Calculated properties

B<sub>2</sub>CaS<sub>4</sub> [Pbcn, no. 60] by r²SCAN => C<sub>V</sub>,m at 50 K 37.1 J/(mol K), C<sub>V</sub>,m at 100 K 73.5 J/(mol K), C<sub>V</sub>,m at 200 K 112.7 J/(mol K), C<sub>V</sub>,m at 298 K 133.7 J/(mol K), C<sub>V</sub>,m at 600 K 159.6 J/(mol K), C<sub>V</sub>,m at 1000 K 168.7 J/(mol K)
Pt<sub>4</sub>RhZn<sub>5</sub> [P4/mmm, no. 123] by r²SCAN => hull distance 33 meV atom⁻¹, cohesive energy (E<sub>coh</sub>) 4.13 eV/atom, electronic density of states at the Fermi level N(E<sub>F</sub>) 0.28 per eV per atom, bare Sommerfeld coefficient 6.7 mJ/(mol K²), crystal density 14.42 g/cm^3, ΔE<sub>f</sub> with SOC -0.550 eV/atom
Ge<sub>2</sub>MgTm<sub>2</sub> [P4/mbm, no. 127] by r²SCAN => hull distance 0.0 meV atom⁻¹, electronic density of states at the Fermi level N(E<sub>F</sub>) 0.24 per eV per atom, bare Sommerfeld coefficient 2.85 mJ/(mol K²), crystal density 7.90 g/cm^3
HfNb<sub>2</sub>Se<sub>6</sub> [C2/m, no. 12], two-dimensional structure, 1L by PBEsol+DMFT => electronic specific heat coefficient 19.332 mJ/(mol K²)
filled skutterudite Fe<sub>4</sub>Sb<sub>12</sub>Sr by PBEsol+DMFT at 600 K with a fixed double counting, paramagnetic => band gap of the paramagnetic state from DMFT 0.0 eV, correlation-induced mass enhancement calculated with DMFT 1.60, DMFT-calculated electronic heat capacity coefficient per f.u. 121.0 mJ/(mol K²), DMFT instantaneous local magnetic moment 1.76 μ_B, local magnetic moment at long times in dynamical mean-field theory 0.70 μ_B; vs experiment: band gap = 0 eV (filled skutterudite, a metal, no gap), Sommerfeld coefficient = 87 mJ/(mol K²) (filled skutterudite, C/T extrapolated to 0 K)
C<sub>3</sub>NbTi<sub>2</sub>W [Cm, no. 8] by PBEsol+DMFT => electronic specific heat coefficient 6.979 mJ/(mol K²)
Ta3B4 [Immm] by r²SCAN => specific heat c at T = 300 K 0.215 J/g·K, molar electronic heat capacity C<sub>e</sub> 1.4 J/(mol K)
AlSb<sub>3</sub>Ti<sub>5</sub> [P6<sub>3</sub>/mcm, no. 193] by r²SCAN => hull distance 0.0 meV atom⁻¹, cohesive energy (E<sub>coh</sub>) 4.41 eV/atom, electronic density of states at the Fermi level N(E<sub>F</sub>) 0.59 per eV per atom, bare Sommerfeld coefficient 12.42 mJ/(mol K²), crystal density 6.51 g/cm^3, ΔE<sub>f</sub> with SOC -0.560 eV/atom